Calculated properties

the Boltzmann equation for a metal (on r2SCAN's electron-phonon coupling, with PBEsol's spin-orbit correction) run on Th3Cu2Ge4 in C2/m finished: electron λ_mfp (300 K, r2SCAN, any SOC correction applied) = 10.0 nm, resistivity due to phonon scattering at room temperature, calculated with the r2SCAN functional and any correction for spin-orbit interaction = 63.33 μΩ·cm, electrical resistivity of a square nanowire 8 nm wide at room temperature (r2SCAN, with any SOC correction) = 104.3 μΩ·cm, electron momentum relaxation time at room temperature (Drude model) = 25.4 fs, maximum-to-minimum directional resistivity ratio from r2SCAN with any spin-orbit coupling correction = 1.60, lowest principal value of ρ_e-ph at room temperature from r2SCAN with any correction for spin-orbit interaction = 51.01 μΩ·cm
the Boltzmann equation for a metal (on r2SCAN's electron-phonon coupling, with PBEsol's spin-orbit correction) run on L12 PaIr₃ finished: electron λ_mfp (300 K, r2SCAN, any SOC correction applied) = 19.8 nm, resistivity due to phonon scattering at room temperature, calculated with the r2SCAN functional and any correction for spin-orbit interaction = 7.27 μΩ·cm, electrical resistivity of a square nanowire 8 nm wide at room temperature (r2SCAN, with any SOC correction) = 18.9 μΩ·cm, electron momentum relaxation time at room temperature (Drude model) = 23.2 fs, maximum-to-minimum directional resistivity ratio from r2SCAN with any spin-orbit coupling correction = 1.00, lowest principal value of ρ_e-ph at room temperature from r2SCAN with any correction for spin-orbit interaction = 7.27 μΩ·cm
the Boltzmann equation for a metal (on r2SCAN's electron-phonon coupling, with PBEsol's spin-orbit correction) run on Pb5Se6 in C2/m finished: electron λ_mfp (300 K, r2SCAN, any SOC correction applied) = 1.9 nm, resistivity due to phonon scattering at room temperature, calculated with the r2SCAN functional and any correction for spin-orbit interaction = 221.17 μΩ·cm, electrical resistivity of a square nanowire 8 nm wide at room temperature (r2SCAN, with any SOC correction) = 234.4 μΩ·cm, electron momentum relaxation time at room temperature (Drude model) = 5.2 fs, maximum-to-minimum directional resistivity ratio from r2SCAN with any spin-orbit coupling correction = 1.28, lowest principal value of ρ_e-ph at room temperature from r2SCAN with any correction for spin-orbit interaction = 200.76 μΩ·cm